Calculated properties

Fe<sub>5</sub>O<sub>7</sub> (space group Cm) by GW (G₀W₀@HSE06) => separation of the spin-resolved valence band edges E<sub>v</sub>↑ and E<sub>v</sub>↓ 1.88 eV, energy separation between the spin-up and spin-down conduction band minima 0.08 eV, Z<sub>VBM</sub> 0.66, CBM quasiparticle weight Z 0.71